Calculated properties

crystal & symmetry & case & theory & result \\
\hline
Ni$_8$SiGe$_7$ & R3, rhombohedral & - & GGA-PBEsol & volume 12 Å³/atom \\
Cd$_5$Te$_4$S & R3m, rhombohedral & temperature: 300 K & r2SCAN+rVV10 & lattice thermal conductivity 3.1 W/(m K); isotopically pure lattice thermal conductivity 3.1 W/(m K); lattice thermal conductivity in 100 nm grains 1.7 W/(m K); lattice thermal diffusivity 2.5 mm²/s; isochoric heat capacity 1.23 MJ/(m³ K); heat capacity weighted anharmonic linewidth percent of frequency 3.1 \\
K2ClBr & P4/mmm & - & r2SCANh & volume 34 Å³/atom \\
TiZnAl$_2$ & P4/mmm, tetragonal & - & r²SCAN & net magnetic moment 0.0 μB/atom \\
PdPt$_2$Sb$_2$ & R-3m, rhombohedral & - & r²SCAN & density 12.33 g/cm³; energy above competing phases 2 meV/atom; cohesive energy 4.53 eV/atom; states at Fermi level 0.35 per eV per atom \\
Ca$_2$LaInSe$_4$ & P2/m, monoclinic & - & r2SCAN+rVV10 & elastic constant (C46) 15.4 GPa \\
AlThI & P-3m1, trigonal & - & HSE & calculated band gap with spin-orbit coupling 0.00 eV \\
NiPt & I4/mmm, tetragonal & - & r²SCAN & bulk modulus 237 GPa \\
InSnSe & P-3m1 & at 300 K & r2SCAN+rVV10 & median free path (heat carriers) 34 nm; median speed (heat carriers) 1.5 km/s; median lifetime (heat carriers) 21 ps \\
InAl3Ga2N6 & Cm & +3% biaxial strain in the (001) plane & r²SCAN & calculated band gap 2.5 eV \\
Ag5AuF4 & Cm & - & r²SCAN & electronic permittivity 5.94; ionic permittivity 4.91; refractive index 2.44; birefringence 0.342; reflectance below the gap 0.175; electronic polarisability 24.0 Å³ per formula unit \\
rhombohedral Ga$_2$O$_3$(0001) on an orthorhombic ScAlO$_3$(110) substrate & - & - & r2SCAN+rVV10 with HSE06 band edges & valence offset (film less substrate) 0.26 eV; conduction offset (film less substrate) -1.65 eV \\